{"compound": "Be4Si2O7(OH)2", "space_group": "Cmc2_1", "method": "HSEsol", "volume of the conventional unit cell (68 atoms) [Å³]": 595.0, "volume per atom [Å³]": 8.750}
{"compound": "K4Pa3NpO12", "space_group": "Im-3m", "method": "DFT (r2SCAN)", "volume of the conventional unit cell (40 atoms) [Å³]": 652.8, "volume per atom [Å³]": 16.32}
{"compound": "NaSO3F·H2O", "space_group": "Cc", "method": "r2SCAN+rVV10", "volume of the conventional unit cell (36 atoms) [Å³]": 419.4}
{"compound": "Mg2HgZnSe4", "space_group": "I-42m", "method": "mBEEF", "volume of the conventional unit cell [Å³]": 417.1, "number of formula units Z": 2}